Sr3TeO6 (space group P21/c) | HSE06 | conventional cell volume 296.8 Å³ | number of formula units Z 2 | volume per atom 14.84 Å³
HfVO4 (space group P21/c) | PBEsol | conventional cell volume (Z = 2) 131.7 Å³
Ir4P4Te3S (space group R3) | BLYP | conventional cell volume (hexagonal axes) 694.3 Å³ | number of atoms in the cell 36
CdIn32Sn8S31 (space group P1) | HSEsol | conventional cell volume 1894 Å³ | number of atoms in the cell 72